{"compound": "CoNi", "space_group": "C2/m", "method": "DFT (r2SCAN)", "states at the Fermi level [per eV per atom]": 0.80}